Sc2VRu5Si2 (space group P4/mbm, No. 127)
functional: DFT (r2SCAN)
N_3d(EF) of Sc in states/(eV·Sc atom): 0.25
N_3d(EF) of V in states/(eV·V atom): 0.27
N_4d(EF) of Ru in states/(eV·Ru atom): 0.56
N_3p(EF) of Si in states/(eV·Si atom): 0.16

Ca2Os2Ge2C (space group C2/m, No. 12)
functional: DFT (r2SCAN)
⟨q_Bader⟩(Ca): 1.42 e
⟨q_Bader⟩(Os): -0.52 e
⟨q_Bader⟩(Ge): -0.36 e
⟨q_Bader⟩(C): -1.07 e

Sr2Sc2Ge2O (space group I4/mmm, No. 139)
functional: DFT (r2SCAN)
volume per atom: 22.6 A^3/atom

Zr6P2S (space group C2/m, No. 12)
functional: DFT (r2SCAN)
worst-axis ρ0λ: 24.1 ×10⁻¹⁶ Ω m²

δ-SrSiO3
functional: DFT (r2SCAN)
density: 3.84 g/cc
E_hull (compound itself excluded from the hull): 16 meV atom⁻¹
cohesion energy: 6.25 eV per atom
expt.: SrSiO3 (hexagonal SrSiO3): density 3.65 g/cm³ (single crystal)

Tl2MnScO6 (space group P1, No. 1)
functional: DFT (r2SCAN)
manganese electric field gradient (Vzz): -2.04 ×10²¹ V/m²
Mn quadrupolar asymmetry parameter ηQ: 0.27
magnitude of CQ(Mn): 16.3 MHz
highest Mn NQR frequency: 4.82 MHz
scandium electric field gradient (Vzz): -1.74 ×10²¹ V/m²
Sc quadrupolar asymmetry parameter ηQ: 0.42

Ga2Al2P3Sb (space group P3m1, No. 156)
functional: SevenNet-0 (machine-learned potential)
softest optical mode frequency at q = 0 (negative if unstable): 42.68 1/cm

K4Mo2O6S2·3H2O(110) surface (space group C2/c, No. 15), H-terminated, with O beneath
functional: DFT (r2SCAN)
γ_surf: 0.24 J/m^2

Ba2Mn2S5 (space group C2/m, No. 12)
functional: DFT (r2SCAN)
single-crystal elastic constant C46: 2.9 GPa

Ta2W3Sn2 (space group I4/mmm, No. 139)
functional: DFT (r2SCAN)
formation energy from the elements: 0.14 eV per atom

Ca2Lu2Sn2O (space group I4/mmm, No. 139)
functional: DFT (r2SCAN)
volume-normalised absorption cross-section of a small spherical particle in water over 400–700 nm: 15 μm²/μm³
volume-normalised absorption cross-section of a small spherical particle in water over 700–1350 nm: 5.3 μm²/μm³

TlPbGaF6 (space group P312, No. 149)
functional: DFT (r2SCAN)
first-neighbor distance r(Ga–F): 1.91 angstrom
first-neighbor distance r(Pb–F): 2.45 angstrom
first-neighbor distance r(Tl–F): 2.81 angstrom

Li2WO4(IV)
functional: DFT (r2SCAN)
atomization energy per atom with SOC: 5.57 eV per atom

Nb2O5 glass, Ag substitutional on Nb
functional: hybrid DFT (HSE06)
remark: this method missed its lab check; a learned potential made the glass; only 3 of 6 sites gave a value
standard deviation over sites of the vertical charge transition level above the VBM, charge -2 to -1: 0.15 eV
standard deviation over sites of the vertical charge transition level above the VBM, charge -2 to -3: 0.23 eV

Ag2CdSiTe2Se2 (space group C2, No. 5)
functional: r2SCAN+rVV10 shifted to the HSE06 gap
long-wavelength refractive index: 2.80
high-frequency dielectric constant ε∞: 7.82
589 nm refractive index: 3.15
optical birefringence (λ → ∞): 0.106
Δn at 589 nm: 0.185
direct-transition absorption onset at α = 1 × 10⁴ cm⁻¹: 1.39 eV

Cu3Fe4AmO12 (space group Im-3, No. 204)
functional: r2SCAN+U
computed Eg (with SOC): 0.00 eV

BaCd3Se4 (space group P6_3/mmc, No. 194)
functional: DFT (PBEsol)
remark: without LO-TO splitting
highest optical phonon frequency at Γ: 186 1/cm

NiTi6N7 (space group C2/m, No. 12)
functional: PBEsol+DMFT at 600 K with a fixed double counting
magnetic-ion PDOS normalized to the total DOS at the poorer DMFT gap edge (0 when the gap is absent or determined by a wide band): 0.00 %

PaO(AsO4) (space group C2/c, No. 15)
functional: r2SCAN+SOC
electronic band gap at the r2SCAN+SOC level: 3.20 eV

Fe2ZrO5 (space group Cmcm, No. 63)
functional: r2SCAN+U
formation energy relative to the convex hull: 72 meV atom⁻¹
density: 4.73 g/cc

MgPTe3 (space group R-3, No. 148)
functional: r2SCAN+rVV10 shifted to the HSE06 gap
computed absorption onset energy minus bandgap: 0.21 eV
direct-transition absorption onset at α = 10 × 10⁴ cm⁻¹: 2.35 eV
α_dir(589 nm): 1.9 per μm
η_max of an ideal 0.5 μm thick solar cell (direct transitions only): 21.5 %

H6SeSBr2 (space group R3m, No. 160)
functional: sX-LDA
computed minimum vertical band gap: 5.123 eV

Ir3Te4Se2 (space group C2/m)
functional: DFT (r2SCAN)
N_5d(EF) of Ir in states/(eV·Ir atom): 0.40
N_5s(EF) of Te in states/(eV·Te atom): 0.026
N_5p(EF) of Te in states/(eV·Te atom): 0.21
N_4p(EF) of Se in states/(eV·Se atom): 0.55

Y3Rh2Ga4 (space group C2/m)
functional: DFT (r2SCAN)
ε2^inter(3 eV): 11
ε2^inter(5 eV): 7.8